VSb in P4/nmm was studied in r2SCAN+rVV10, where its volume of the conventional unit cell equals 85.88 Å³ and its number of formula units Z equals 2. Within r²SCAN, CaCdPH in P6<sub>3</sub>mc, no. 186 is found to have a cell volume of 152.2 Å³, a number of atoms in the cell of 8 and a volume per atom of 19.02 Å³. OsO<sub>3</sub> in P6/mmm, no. 191 was studied in PBEsol, where its volume of the conventional unit cell (4 atoms) equals 41.17 Å³. Within PBE, NbMoV<sub>2</sub>O<sub>8</sub> in Pmmm, no. 47 is found to have a volume of the conventional unit cell (Z = 1) of 131.9 Å³. Sn<sub>6</sub>Se<sub>5</sub> in C2/m, no. 12 was studied in r2SCAN+rVV10, where its unit cell volume (Z = 2) equals 588.3 Å³ and its volume per atom equals 26.74 Å³. Within PBE+SOC, hcp Mo is found to have a cell volume V of 32.36 Å³ and a number of atoms in the cell of 2. Within r²SCAN, LaTaO<sub>4</sub> in C2/c, no. 15 is found to have a unit-cell volume of 331.2 Å³, a number of formula units Z of 4 and a volume per atom of 13.80 Å³. Within r2SCAN+rVV10, Na<sub>17</sub>Nd<sub>11</sub>Bi<sub>8</sub>O<sub>36</sub> in Cm, no. 8 is found to have a cell volume V (144 atoms) of 2225 Å³. Na3AuO in Pm-3m was studied in r²SCAN, where its unit cell volume (5 atoms) equals 93.55 Å³. ZrPbSi<sub>3</sub>Ge<sub>5</sub> in Imm2, no. 44 was studied in MACE-MPA-0 (machine-learned potential), where its volume of the conventional unit cell (Z = 2) equals 495.0 Å³ and its volume per atom equals 24.75 Å³. PdNiAuIn<sub>2</sub> in P3m1, no. 156 was studied in r²SCAN, where its cell volume V equals 89.90 Å³ and its number of formula units Z equals 1. Tb<sub>2</sub>Co<sub>14</sub>Ga<sub>3</sub> in R3m, no. 160 was studied in PBE, where its conventional cell volume (hexagonal axes, Z = 3) equals 748.4 Å³. NiB<sub>4</sub>O<sub>7</sub> in F-43m, no. 216 was studied in r2SCAN+U, where its volume of the conventional unit cell equals 388.8 Å³ and its number of atoms in the cell equals 48. Within BLYP, Ta<sub>4</sub>NiPt in I422, no. 97 is found to have a cell volume of 208.5 Å³ and a number of formula units Z of 2. Within MACE-MPA-0 (machine-learned potential), Tl<sub>3</sub>VS<sub>4</sub> in I-43m, no. 217 is found to have a cell volume of 437.6 Å³ and a number of formula units Z of 2. La<sub>2</sub>Co<sub>3</sub> in Cmce, no. 64 was studied in r²SCAN, where its unit cell volume (20 atoms) equals 399.6 Å³. Al<sub>4</sub>GaInN<sub>6</sub> in Cm, No. 8 was studied in PET-MAD-S 1.6 (machine-learned potential), where its unit cell volume (24 atoms) equals 272.5 Å³. Within PET-OMAD-S (machine-learned potential), TaWO<sub>4</sub> in Cmmm, no. 65 is found to have a cell volume of 135.8 Å³ and a number of formula units Z of 2. Within HSE06, Ga<sub>2</sub>Sn<sub>4</sub>BiAs in I-4, no. 82 is found to have a cell volume V of 503.7 Å³ and a number of formula units Z of 2. BiSbO<sub>2</sub>Se<sub>2</sub> in Cmmm, no. 65 was studied in MACE-MPA-0 (machine-learned potential) (remark: doubtful: it relaxed to a cell whose proportions differ from the given one's by over 8%), where its unit cell volume (12 atoms) equals 260.5 Å³ and its volume per atom equals 21.71 Å³. In<sub>2</sub>AlN<sub>3</sub> in P-3m1, no. 164 was studied in r²SCAN, where its unit-cell volume (6 atoms) equals 67.11 Å³ and its volume per atom equals 11.18 Å³. cubic SrTiO<sub>3</sub> in Pm-3m, no. 221 was studied in SCAN, where its unit cell volume equals 59.60 Å³ and its number of formula units Z equals 1. Au<sub>8</sub>Zn<sub>3</sub>Ga<sub>2</sub> in Cmmm, no. 65 was studied in r²SCAN, where its unit-cell volume equals 463.1 Å³ and its number of formula units Z equals 2. Rb<sub>2</sub>NaAcBr<sub>6</sub> in P2<sub>1</sub>/c, no. 14 was studied in r2SCAN+rVV10, where its conventional cell volume (20 atoms) equals 731.4 Å³.